Formula & Symmetry & Case & Theory & Remark & Result \\
\hline
Sc5Sb4S & Immm & under uniaxial strain of -1.6% in the [010] direction & r²SCAN & - & DOS near E_F (about ±0.2 eV) 0.258 states/eV per atom; E(ε) − E(0) 3.400 meV/atom; uniaxial stress σ (positive in tension) -2.819 GPa \\
Sr2CuRuFe2Si4 & C222 & - & HSE & - & DOS near E_F (about ±0.2 eV) 0.315 states/eV per atom; spin polarization near E_F -6.51 %; highest spin magnetic moment among all atomic sites 3.200 μB \\
ScFeSi & I4/mmm & - & r²SCAN & - & DOS near E_F (about ±0.2 eV) 0.523 states/eV per atom; shear modulus (VRH average) 74.17 GPa; polycrystalline Young's modulus (Hill) 183.4 GPa; C11 248.2 GPa; C12 43.22 GPa; C13 70.65 GPa \\
scandium dioxide (ScO2) & I4_1/amd & - & HISS & - & DOS near E_F (about ±0.2 eV) 0.674 states/eV per atom; energy relative to the C2/m phase 835.2 meV/atom \\
Ti2Co & I4/mcm & - & MS-B86bl & - & DOS near E_F (about ±0.2 eV) 1.166 states/eV per atom \\
Cr2Ta2C3 & C2/m & +3% (010) biaxial strain & HSE & - & DOS near E_F (about ±0.2 eV) 0.276 states/eV per atom; E(ε) − E(0) 33.95 meV/atom; avg. in-plane stress (+ = tension) 16.11 GPa \\
TaSi & I4_1md & - & HSE & - & DOS near E_F (about ±0.2 eV) 0.654 states/eV per atom; ⟨v_F⟩ 2.869 10⁵ m/s \\
(10-10)-oriented Ca3Pd2Ga3Ge surface & P-62m & film 12.6 angstroms in thickness & HSE & - & DOS near E_F (about ±0.2 eV) 0.332 states/eV per atom \\
HfPtSe2Te2 & P-3m1 & - & vdW-DF-cx & - & DOS near E_F (about ±0.2 eV) 0.205 states/eV per atom \\
(100)-oriented V3Co7 surface & C2/m & film 6.2 angstroms in thickness & EV93 & doubtful & DOS near E_F (about ±0.2 eV) 0.714 states/eV per atom; spin polarization near E_F -74.07 %; highest spin magnetic moment among all atomic sites 1.546 μB \\
CrB-type nickel monoboride & - & - & TM & - & DOS near E_F (about ±0.2 eV) 0.280 states/eV per atom; ⟨v_F⟩ 4.901 10⁵ m/s \\
AgAuSn8 & C222 & - & BEEF-vdW & - & DOS near E_F (about ±0.2 eV) 0.466 states/eV per atom \\